DFT results

Cd₃SeTe₂ (P3m1, #156) by PBE+D3(BJ) → unit-cell volume 396.3 Å³, number of atoms in the cell 12, volume per atom 33.02 Å³
Mn₃WFe₂B₄ (Amm2, #38) by SevenNet-l3i5 (machine-learned potential) → unit-cell volume (Z = 2) 184.0 Å³